Computed values

monoclinic Ba2CaRuSb3 (space group #11), compare: mixture; PBEsol against the same mixture relaxed again; E(compound) − E(competing-phase mixture) in PBEsol: 95 meV atom⁻¹